Simulation summary

cubic ScTiCo4 [F-43m, no. 216] was studied in r2SCAN, where its unit cell volume (Z = 4) equals 297.7 Å³.